DFT results

At the r²SCAN level, GaZnCuPd [F-43m] shows a states at the Fermi level of 0.27 per eV per atom.
At the r²SCAN level, In2Ag3Ca [C2/m] shows an elastic constant (C11) of 90.9 GPa, an elastic constant (C12) of 50.3 GPa, an elastic constant (C13) of 57.3 GPa, an elastic constant (C22) of 105 GPa, an elastic constant (C23) of 37.3 GPa and an elastic constant (C33) of 95.1 GPa.
According to r²SCAN, PdRuNb [Cmcm] has a mean Bader basin volume (Nb) of 12.9 Å³, a mean Bader basin volume (Ru) of 17.1 Å³ and a mean Bader basin volume (Pd) of 16.1 Å³.
At the r²SCAN level, Sn4Ru [I4/mmm] shows a resistivity times mean free path along worst axis of 25.9 ×10⁻¹⁶ Ω m².
At the r²SCAN level, RhTiMg [P4/nmm] shows a volume of 16 Å³ per atom.
According to RPA@r2SCAN, TaScO2 [R3m] (remark: doubtful: it includes the strain energy of another functional's geometry) has an energy of formation of -2.1 eV per atom.
At the r2SCAN with HSE06 band edges level, an Er substitutional on Pr (ErPr) in cuspidine-type Ga2Pr4O9 (site multiplicity 4, Wyckoff letter e, coordinates 0.47 0.59 0.19) shows a unpaired electrons outside 4f shells (charge +1) of 1 and a unpaired electrons outside 4f shells (charge 0) of 0.00.
According to GGA-PBEsol, HfNb5 [C2/m] has a volume of 18 Å³ per atom.
According to GGA-PBEsol, MgAlInSnO6 [R3] has a mean electron mass of 0.26 electron masses.
At the r2SCAN + spin-orbit coupling level, AgCsI2 [I4/mcm] shows a valence spin splitting of 0.00 meV, a valence spin splitting coefficient α of 0.00 eV Å, a conduction spin splitting of 0.00 meV and a conduction spin splitting coefficient α of 0.00 eV Å.
According to r²SCAN, Sr2Ca2Cu3GaO9 [Ima2] has a quadrupole coupling size (Ca) of 1.69 MHz, a highest NQR line (Ca) of 0.361 MHz, a field gradient Vzz (Ga) of -9.00 ×10²¹ V/m², a field gradient's asymmetry (Ga) of 0.37, a quadrupole coupling size (Ga) of 37.2 MHz and a highest NQR line (Ga) of 19.0 MHz.
At the r²SCAN level, Mo8Sc3N16 [P63/mmc] shows a density of 6.83 g/cm³, an energy above competing phases of 81 meV/atom, a cohesive energy of 5.84 eV/atom and a states at Fermi level of 0.34 per eV per atom.